Calculated properties

When a Ba<sub>x</sub>Pb<sub>1−x</sub>TiO<sub>3</sub> (x = 0.5)/KTaO<sub>3</sub> heterostructure grown on NdScO<sub>3</sub>(001) is calculated with a dielectric-dependent hybrid + spin-orbit coupling (remark: this method failed a lab check: barrier for electrons), the electron barrier from Ba<sub>0.5</sub>Pb<sub>0.5</sub>TiO<sub>3</sub> into KTaO<sub>3</sub> is 0.256 eV.

When an AlAs<sub>1−x</sub>P<sub>x</sub> (x = 0.9375)/GaAs heterostructure grown on GaAs(001) is calculated with HSE06 + spin-orbit coupling, the electron barrier from AlAs<sub>0.0625</sub>P<sub>0.9375</sub> into GaAs is 0.313 eV, the hole barrier from AlAs<sub>0.0625</sub>P<sub>0.9375</sub> into GaAs is -0.880 eV, the calculated band gap E<sub>g</sub> of AlAs<sub>0.0625</sub>P<sub>0.9375</sub> is 1.871 eV and the calculated band gap E<sub>g</sub> of GaAs is 1.304 eV.

We ran HSE06 + spin-orbit coupling on an In<sub>0.375</sub>Ga<sub>0.625</sub>As<sub>0.125</sub>Sb<sub>0.875</sub>/In<sub>0.5</sub>Al<sub>0.1875</sub>Ga<sub>0.3125</sub>As<sub>0.5</sub>Sb<sub>0.5</sub> heterostructure grown on GaSb(001) and found that its electron barrier from In<sub>0.375</sub>Ga<sub>0.625</sub>As<sub>0.125</sub>Sb<sub>0.875</sub> into In<sub>0.5</sub>Al<sub>0.1875</sub>Ga<sub>0.3125</sub>As<sub>0.5</sub>Sb<sub>0.5</sub> is -0.102 eV, its hole barrier from In<sub>0.375</sub>Ga<sub>0.625</sub>As<sub>0.125</sub>Sb<sub>0.875</sub> into In<sub>0.5</sub>Al<sub>0.1875</sub>Ga<sub>0.3125</sub>As<sub>0.5</sub>Sb<sub>0.5</sub> is 0.346 eV, its calculated band gap E<sub>g</sub> of In<sub>0.375</sub>Ga<sub>0.625</sub>As<sub>0.125</sub>Sb<sub>0.875</sub> is 0.300 eV and its calculated band gap E<sub>g</sub> of In<sub>0.5</sub>Al<sub>0.1875</sub>Ga<sub>0.3125</sub>As<sub>0.5</sub>Sb<sub>0.5</sub> is 0.544 eV.

We ran HSE06 + spin-orbit coupling on an AlAs<sub>1−x</sub>P<sub>x</sub> (x = 0.5)/Al<sub>x</sub>Ga<sub>1−x</sub>P (x = 0.125) heterostructure grown on AlP(001) and found that its electron barrier from AlAs<sub>0.5</sub>P<sub>0.5</sub> into Al<sub>0.125</sub>Ga<sub>0.875</sub>P is 0.440 eV, its hole barrier from AlAs<sub>0.5</sub>P<sub>0.5</sub> into Al<sub>0.125</sub>Ga<sub>0.875</sub>P is -0.158 eV, its calculated band gap E<sub>g</sub> of AlAs<sub>0.5</sub>P<sub>0.5</sub> is 1.900 eV and its calculated band gap E<sub>g</sub> of Al<sub>0.125</sub>Ga<sub>0.875</sub>P is 2.181 eV.

When InP/In0.3125Al0.6875As on InP(110) is calculated with HSE06 + spin-orbit coupling, the electron barrier from InP into In<sub>0.3125</sub>Al<sub>0.6875</sub>As is 0.401 eV, the hole barrier from InP into In<sub>0.3125</sub>Al<sub>0.6875</sub>As is -0.152 eV, the calculated band gap E<sub>g</sub> of InP is 1.38 eV and the calculated band gap E<sub>g</sub> of In<sub>0.3125</sub>Al<sub>0.6875</sub>As is 1.63 eV.

We ran a dielectric-dependent hybrid + spin-orbit coupling on a PbTiO<sub>3</sub>/KTa<sub>x</sub>Nb<sub>1−x</sub>O<sub>3</sub> (x = 0.75) heterostructure grown on PbTiO<sub>3</sub>(001) (remark: this method failed a lab check: barrier for electrons) and found that its electron barrier from PbTiO<sub>3</sub> into KTa<sub>0.75</sub>Nb<sub>0.25</sub>O<sub>3</sub> is -0.115 eV.

When an Al<sub>x</sub>Ga<sub>1−x</sub>N (x = 0.1875)/GaN heterostructure grown on ZnO(0001) is calculated with HSE06 + spin-orbit coupling, the electron barrier from Al<sub>0.1875</sub>Ga<sub>0.8125</sub>N into GaN is -0.212 eV, the calculated band gap E<sub>g</sub> of Al<sub>0.1875</sub>Ga<sub>0.8125</sub>N is 3.342 eV and the calculated band gap E<sub>g</sub> of GaN is 3.036 eV.

When an In<sub>0.4375</sub>Al<sub>0.0625</sub>Ga<sub>0.5</sub>P/Al<sub>x</sub>Ga<sub>1−x</sub>As (x = 0.375) heterostructure grown on GaAs(001) is calculated with HSE06 + spin-orbit coupling, the electron barrier from In<sub>0.4375</sub>Al<sub>0.0625</sub>Ga<sub>0.5</sub>P into Al<sub>0.375</sub>Ga<sub>0.625</sub>As is 0.057 eV, the hole barrier from In<sub>0.4375</sub>Al<sub>0.0625</sub>Ga<sub>0.5</sub>P into Al<sub>0.375</sub>Ga<sub>0.625</sub>As is -0.303 eV, the calculated band gap E<sub>g</sub> of In<sub>0.4375</sub>Al<sub>0.0625</sub>Ga<sub>0.5</sub>P is 2.058 eV and the calculated band gap E<sub>g</sub> of Al<sub>0.375</sub>Ga<sub>0.625</sub>As is 1.812 eV.

When a ZnS<sub>1−x</sub>Se<sub>x</sub> (x = 0.6875)/AlAs<sub>0.6875</sub>P<sub>0.0625</sub>Sb<sub>0.25</sub> heterostructure grown on GaAs(110) is calculated with HSE06 + spin-orbit coupling (remark: this method failed a lab check: barrier for electrons), the electron barrier from ZnS<sub>0.3125</sub>Se<sub>0.6875</sub> into AlAs<sub>0.6875</sub>P<sub>0.0625</sub>Sb<sub>0.25</sub> is 0.075 eV.

When AlAs/Al0.25Ga0.75As0.5P0.5 on Al0.75Ga0.25As(110) is calculated with HSE06 + spin-orbit coupling, the electron barrier from AlAs into Al<sub>0.25</sub>Ga<sub>0.75</sub>As<sub>0.5</sub>P<sub>0.5</sub> is 0.172 eV, the hole barrier from AlAs into Al<sub>0.25</sub>Ga<sub>0.75</sub>As<sub>0.5</sub>P<sub>0.5</sub> is -0.282 eV, the calculated band gap E<sub>g</sub> of AlAs is 1.99 eV and the calculated band gap E<sub>g</sub> of Al<sub>0.25</sub>Ga<sub>0.75</sub>As<sub>0.5</sub>P<sub>0.5</sub> is 1.88 eV.

When an AlAs<sub>1−x</sub>Sb<sub>x</sub> (x = 0.375)/GaAs<sub>1−x</sub>Sb<sub>x</sub> (x = 0.5625) heterostructure grown on InP(001) is calculated with HSE06 + spin-orbit coupling, the electron barrier from AlAs<sub>0.625</sub>Sb<sub>0.375</sub> into GaAs<sub>0.4375</sub>Sb<sub>0.5625</sub> is -0.252 eV, the hole barrier from AlAs<sub>0.625</sub>Sb<sub>0.375</sub> into GaAs<sub>0.4375</sub>Sb<sub>0.5625</sub> is -0.578 eV, the calculated band gap E<sub>g</sub> of AlAs<sub>0.625</sub>Sb<sub>0.375</sub> is 1.523 eV and the calculated band gap E<sub>g</sub> of GaAs<sub>0.4375</sub>Sb<sub>0.5625</sub> is 0.693 eV.

When an Al<sub>0.5</sub>Ga<sub>0.5</sub>As<sub>0.125</sub>P<sub>0.875</sub>/Al<sub>x</sub>Ga<sub>1−x</sub>P (x = 0.1875) heterostructure grown on GaP(110) is calculated with HSE06 + spin-orbit coupling, the electron barrier from Al<sub>0.5</sub>Ga<sub>0.5</sub>As<sub>0.125</sub>P<sub>0.875</sub> into Al<sub>0.1875</sub>Ga<sub>0.8125</sub>P is 0.232 eV, the hole barrier from Al<sub>0.5</sub>Ga<sub>0.5</sub>As<sub>0.125</sub>P<sub>0.875</sub> into Al<sub>0.1875</sub>Ga<sub>0.8125</sub>P is -0.052 eV, the calculated band gap E<sub>g</sub> of Al<sub>0.5</sub>Ga<sub>0.5</sub>As<sub>0.125</sub>P<sub>0.875</sub> is 2.058 eV and the calculated band gap E<sub>g</sub> of Al<sub>0.1875</sub>Ga<sub>0.8125</sub>P is 2.237 eV.